{"formula": "tetragonal Ca1 O6 Pt1 Sr1 Ti1", "sg": "I-4", "xc": "SCAN+rVV10", "cell volume V (Z = 2) [Å³]": 233.5, "volume per atom [Å³]": 11.68}
{"formula": "tetragonal Bi1 F5 Pb1", "sg": "P4/nmm", "xc": "r2SCAN+rVV10", "unit cell volume [Å³]": 201.6, "number of atoms in the cell": 14}
{"formula": "ZrAgGa", "sg": "C2/m", "xc": "BEEF-vdW", "volume of the unit cell (Z = 4) [Å³]": 228.6}
{"formula": "cubic Ga5 O12 Sc3", "sg": "Ia-3d", "xc": "HSE06 hybrid DFT", "cell volume V (160 atoms) [Å³]": 1706}
{"formula": "triclinic C4H8N2O2Se", "sg": "P-1", "xc": "rVV10", "cell volume (34 atoms) [Å³]": 327.8}
{"formula": "hexagonal Au2 Nb1", "sg": "P6/mmm", "xc": "PET-MAD (a learned potential that was trained on r2SCAN), at its own relaxed structure and not DFT's", "unit cell volume (Z = 1) [Å³]": 51.78}
{"formula": "orthorhombic Al1 Ni1 Sc2", "sg": "Pmm2", "xc": "r2SCAN meta-GGA", "unit cell volume (Z = 1) [Å³]": 70.90}
{"formula": "Nb2Pt", "sg": "C2/m", "xc": "DFT (PBEsol)", "unit cell volume [Å³]": 99.22, "number of atoms in the cell": 6}
{"formula": "BaRh2B2", "sg": "I4/mmm", "xc": "MS-PBEl", "unit cell volume [Å³]": 175.3, "number of formula units Z": 2}
{"formula": "orthorhombic Al1 Cr1 Se3", "sg": "Cmc2_1", "xc": "r2SCAN+rVV10", "cell volume [Å³]": 448.5, "number of formula units Z": 4, "volume per atom [Å³]": 22.43}
{"formula": "CrB-type ZrAl", "sg": "Cmcm", "xc": "r2SCAN meta-GGA", "unit cell volume [Å³]": 157.0, "number of formula units Z": 4}
{"formula": "rhombohedral C5 Si4 Sn1", "sg": "R3m", "xc": "PET-OMAD-S+D3(BJ) (machine-learned potential)", "conventional cell volume (hexagonal axes) [Å³]": 335.9, "number of formula units Z": 3}
{"formula": "monoclinic Au5 Bi1", "sg": "P2/m", "xc": "WC", "cell volume V [Å³]": 113.2, "number of atoms in the cell": 6, "volume per atom [Å³]": 18.86}
{"formula": "trigonal Mg4 N8 Si1 Sn3", "sg": "P3m1", "xc": "PET-OMat-S (machine-learned potential)", "unit cell volume [Å³]": 216.1, "number of atoms in the cell": 16}
{"formula": "orthorhombic Hf2 O8 Si1 Sn1", "sg": "Pmm2", "xc": "vdW-DF-cx", "cell volume V [Å³]": 316.7, "number of formula units Z": 1}
{"formula": "o-Ni4B3", "xc": "DFT (PBEsol)", "cell volume V (Z = 4) [Å³]": 228.2}
{"formula": "rhombohedral Al2 Ca4 Mg1", "sg": "R-3m", "xc": "r2SCAN meta-GGA", "unit cell volume (hexagonal axes, Z = 3) [Å³]": 639.0}
{"formula": "TiMoBC", "sg": "Cmcm", "xc": "r2SCAN meta-GGA", "unit cell volume [Å³]": 165.9, "number of atoms in the cell": 16}
{"formula": "In2AlGaSe3Te", "sg": "Pm", "xc": "HSE06+D3(BJ)", "volume of the conventional unit cell (8 atoms) [Å³]": 216.2}
{"formula": "orthorhombic Hf1 Ir4 Sc2 Ti1", "sg": "Pmm2", "xc": "r2SCAN meta-GGA", "cell volume (8 atoms) [Å³]": 136.0}
{"formula": "monoclinic Bi1 I1 Se1", "sg": "P2_1/m", "xc": "r2SCAN+rVV10", "cell volume V [Å³]": 215.1, "number of formula units Z": 2, "volume per atom [Å³]": 35.85}
{"formula": "trigonal As1 Ga6 N5", "sg": "P3m1", "xc": "MACE-MPA-0 (machine-learned potential)", "unit cell volume (12 atoms) [Å³]": 157.8}
{"formula": "TlScS2", "sg": "P63/mmc", "xc": "r2SCAN+rVV10", "volume of the conventional unit cell (8 atoms) [Å³]": 182.4}
{"formula": "L21 Ni2MnIn", "xc": "r2SCAN meta-GGA", "unit-cell volume [Å³]": 219.0, "number of formula units Z": 4, "volume per atom [Å³]": 13.69}